Computed values

[HSE06 hybrid DFT] rhombohedral Zn2LuLiTe4 (space group R3m, no. 160): electron complexity factor (HSE06) = 5.9, effective mass m* of electrons along the axis of smallest mass from the HSE06 hybrid functional = 0.34 m_e, me* (HSE06, heaviest direction) = 2.63 m_e, smallest HSE06-calculated vertical energy difference between the electron band and the next band near the CB edge = 1.63 eV, assured Nv*K* for electrons (HSE06) = 5.9, assured conduction-band density of states effective mass at the HSE06 level = 1.56 m_e
[r²SCAN+rVV10] monoclinic H3O7UV (space group P2_1/c, no. 14): stiffness matrix element C46 = -6.8 GPa
[PBEsol+DMFT] rhombohedral Pd4Zr3 (space group R-3, no. 148), point defect Zn_Pd (site 2 of 3), 1 in 16: largest screened d-shell local moment in the paramagnetic phase = 0.020 μB, maximum short-time (τ = 0) d-shell moment = 0.819 μB
[HSE06 hybrid DFT] trigonal HfAgRbF6 (space group P312, no. 149), on the lattice of KAgHfF6: calculated electronic band gap = 5.38 eV
[r2SCAN meta-GGA] tetragonal Co3Zr2Mg (space group P4/mmm, no. 123) (remark: metallic, and in good metals electrons carry most of the heat): Pugh's ratio B/G = 1.61, longitudinal sound velocity = 5.34 km/s, shear-wave speed cs = 3.11 km/s, average acoustic velocity = 3.45 km/s, Debye temperature θD = 409 K, minimal lattice thermal conductivity (k_min) = 1.0 W/mK
[r2SCAN meta-GGA] orthorhombic CaLiSb (space group Pnma, no. 62): bulk modulus K = 38 GPa
[r²SCAN+rVV10] orthorhombic GaAgLa2Se5 (space group Cmc2_1, no. 36): Ag-projected ⟨ωph⟩ = 66 cm^-1, La-projected ⟨ωph⟩ = 102 cm^-1, Ga-projected ⟨ωph⟩ = 168 cm^-1, Se-projected ⟨ωph⟩ = 136 cm^-1
[r2SCAN meta-GGA] SrMg(SO4)2 (space group R-3): rms atomic displacement of strontium per Cartesian direction at 298 K = 0.107 Å, rms atomic displacement of magnesium per Cartesian direction at 298 K = 0.085 Å, rms atomic displacement of sulfur per Cartesian direction at 298 K = 0.075 Å, rms atomic displacement of oxygen per Cartesian direction at 298 K = 0.099 Å
[r²SCAN + spin-orbit coupling] tetragonal AcLi2BS4 (space group I-42m, no. 121): valence-band spin splitting = 0.00 meV, CB spin splitting = 1 meV, spin-splitting parameter α of the conduction band = 0.06 eV Å
[r2SCAN meta-GGA] monoclinic NiMnSi2 (space group P2_1, no. 4), (1 0 0) surface plane: r2SCAN-calculated hydrogen adsorption energy ΔE_H = -0.24 eV, ΔE_CH3* (r2SCAN) = 0.11 eV, r2SCAN adsorption energy of H relative to that of CH3 = -0.35 eV
[r²SCAN+rVV10] ScInSb2S6 (space group R3m), -1.5% biaxial strain in the (0001) plane: a-axis length = 3.762 Å, unit-cell edge length c = 55.66 Å, mass density = 4.349 g/cm³, average nearest-neighbour interatomic distance = 2.609 Å, shortest Sc–neighbor distance in the first coordination shell = 2.478 Å, maximum distance from Sc to its first-shell neighbors = 2.752 Å
[r2SCAN meta-GGA] monoclinic BaSrS2O6 (space group C2/c, no. 15): hole effective mass mh* at 18° from [100] = 1.7 m_e, hole mass 18° off the ab-plane normal = 3.5 m_e, mh* along b = 34 m_e
[r²SCAN+rVV10] tetragonal CeRb2S2Cl2 (space group I4/mmm, no. 139): DOS effective mass md* of the conduction band = 41 m_e, Nc at room temperature = 6.7e+21 cm^-3, gap to the next-higher conduction band = 0.05 eV, hole effective mass mp* = 0.71 m_e, hole DOS effective mass = 1.8 m_e, effective density of states in the valence band at room temperature = 6e+19 cm^-3
[r2SCAN meta-GGA] monoclinic In3Ca2Si2 (space group C2/m, no. 12): stiffness matrix element C44 = 42.4 GPa, stiffness matrix element C55 = 23.8 GPa, stiffness matrix element C66 = 28.5 GPa, stiffness matrix element C15 = 3.6 GPa, stiffness matrix element C25 = -8.6 GPa, stiffness matrix element C35 = 14.6 GPa
[DFT (PBEsol)] cubic SnPdTe (space group F-43m, no. 216): mass density = 8.197 g/cm³, average nearest-neighbour interatomic distance = 2.852 Å, a-axis length = 6.587 Å, avg. NN distance at the Sn site (4 neighbors) = 2.852 Å
[HSE06 hybrid DFT] melt-quenched amorphous GeO2, point defect C_Ge (remark: this method missed its lab check; a learned potential made the glass; only 2 of 6 sites gave a value): spread (1σ) across sites of the vertical defect level above Ev for charge -1 to -2 = 0.04 eV